{"formula": "CrLiO₄Rb", "sg": "No. 159", "xc": "r²SCAN+rVV10", "volume of the conventional unit cell [Å³]": 223.4, "number of formula units Z": 2}